First-principles data

DFT (r2SCAN) run on Pd6Pt2Sn (C2/m, monoclinic) finished: volume of the unit cell (Z = 2) = 277.9 Å³, volume per atom = 15.44 Å³
DFT (r2SCAN) run on FeCo2Zn (P4/mmm, tetragonal) finished: cell volume V (Z = 1) = 46.28 Å³
PET-MAD-S 1.6 (machine-learned potential) run on TiTa (Pmmn, orthorhombic) finished: cell volume V = 70.76 Å³, number of formula units Z = 2
BEEF-vdW run on As2O3 (R3m, rhombohedral) finished: cell volume (hexagonal axes) = 292.7 Å³, number of formula units Z = 3, volume per atom = 19.51 Å³
r²SCAN+rVV10 run on Li2Mg2Hg3Al2S9 (P1, triclinic) finished: unit cell volume = 396.5 Å³, number of atoms in the cell = 18
PBE+D3(BJ) run on As2P5I3 (Cm, monoclinic) finished: conventional cell volume (Z = 2) = 519.3 Å³, volume per atom = 25.97 Å³
r²SCAN+rVV10 run on BrCl (P-1, triclinic) finished: volume of the unit cell (Z = 6) = 354.4 Å³
SG4 run on SrPtSn2Ge (I4mm, tetragonal) finished: volume of the conventional unit cell = 236.3 Å³, number of atoms in the cell = 10
HSEsol run on KSb (P2_1/c, monoclinic) finished: unit cell volume = 596.2 Å³, number of atoms in the cell = 16
PBE0 run on KTP-type RbTiO(AsO4) finished: volume of the conventional unit cell = 958.1 Å³, number of formula units Z = 8
PET-OMAD-S (machine-learned potential) run on LiCaRuGa3 (R3m, rhombohedral) finished: volume of the unit cell (hexagonal axes) = 309.2 Å³, number of formula units Z = 3
PBEsol+D3 run on MgZnSe2 (R3m) finished: unit cell volume (hexagonal axes) = 289.1 Å³, number of formula units Z = 3
DFT (r2SCAN) run on Mn3P2 (P-3m1, trigonal) finished: conventional cell volume = 81.05 Å³, number of atoms in the cell = 5
r²SCAN+U+rVV10 run on SnVF4 (P2_1/c, monoclinic) finished: unit cell volume (60 atoms) = 858.0 Å³
DFT (LDA) run on ScCuO2 (C2/m, monoclinic) finished: cell volume V = 97.77 Å³, number of atoms in the cell = 8, volume per atom = 12.22 Å³
CHGNet 0.3.0 (machine-learned potential) run on Sc2In2AlN5 (C2/m, monoclinic) finished: unit cell volume = 230.8 Å³, number of formula units Z = 2
DFT-PBEsol run on PdCuAsSe (P4/nmm) finished: volume of the unit cell (8 atoms) = 172.6 Å³, volume per atom = 21.57 Å³
DFT (r2SCAN) run on RbK2TbV2O8 (P-3m1) finished: cell volume = 234.1 Å³, number of formula units Z = 1
DFT-PBE run on Ta3ReRu2 (P-3m1, trigonal) finished: volume of the unit cell (Z = 1) = 96.78 Å³
DFT-PBEsol run on Zn2TeS (P-4m2, tetragonal) finished: volume of the conventional unit cell = 95.66 Å³, number of formula units Z = 1
r²SCAN+rVV10 run on CaFe3ZnAl (P2/m, monoclinic) finished: volume of the unit cell (6 atoms) = 96.12 Å³
vdW-DF-cx run on rhombohedral Hg finished: unit cell volume (hexagonal axes, 3 atoms) = 72.72 Å³, volume per atom = 24.24 Å³
DFT (LDA) run on ordered Cd0.4Zn0.6S0.6Se0.4 (R3m, rhombohedral) finished: cell volume (hexagonal axes, 30 atoms) = 661.5 Å³, volume per atom = 22.05 Å³
DFT (LDA) run on NbCuIn2 (P4/mmm, tetragonal) finished: unit cell volume = 68.15 Å³, number of atoms in the cell = 4
PET-OMat-S (machine-learned potential) run on CeMgBiSb (P4/nmm) finished: cell volume (Z = 2) = 226.6 Å³
SCAN+rVV10 run on VTe2 (P-3m1, trigonal) finished: volume of the unit cell = 76.50 Å³, number of atoms in the cell = 3
Stillinger-Weber (force field) run on ordered Cd0.2Zn0.8Se0.4Te0.6 (R3m, rhombohedral) finished: unit cell volume (hexagonal axes, 30 atoms) = 808.1 Å³, volume per atom = 26.94 Å³
DFT (r2SCAN) run on ordered Ba0.5Sr0.5TiO3 (P4/mmm, tetragonal) finished: unit cell volume (10 atoms) = 123.4 Å³
DFT (r2SCAN) run on NiAs-type NiBi finished: cell volume V = 76.92 Å³, number of atoms in the cell = 4
r²SCANh run on BeTiN2 (I-42d, tetragonal) finished: unit cell volume (Z = 4) = 157.0 Å³
PBE+D3 run on Ba2YInSe5 (Cmc21) finished: unit cell volume (36 atoms) = 1052 Å³
DFT (r2SCAN) run on AgCd2TlS4 (I-42m, tetragonal) finished: cell volume (16 atoms) = 408.0 Å³